* LaO6PoRh (space group P312, no. 149): r²SCAN unit cell volume 130.3 Å³, number of atoms in the cell 9
* rocksalt silver monofluoride: MS2 cell volume V (8 atoms) 118.5 Å³
* Rb5Cl4I (space group P4/mmm): MACE-MPA-0 (machine-learned potential) unit-cell volume (10 atoms) 392.8 Å³, volume per atom 39.28 Å³
* ordered Mg0.2Zn0.8Se0.6Te0.4 (space group Cm, no. 8): r²SCAN volume of the unit cell (20 atoms) 515.1 Å³